compound & symmetry & theory & unit-cell volume [Å³] & number of atoms in the cell \\
\hline
BaSrCu$_2$Si$_2$ & P$\bar{6}$m2 & PET-OMAD-S (machine-learned potential) & 553.7 & 24 \\